First-principles data

KAg2MnBr6 (space group P1, no. 1) by r2SCAN+U+rVV10 → maximum integrated spin magnetization within an atomic sphere 4.53 Bohr magnetons
MnCuAu6 (space group C2/m, no. 12) by DFT-r2SCAN → maximum integrated spin magnetization within an atomic sphere 4.32 Bohr magnetons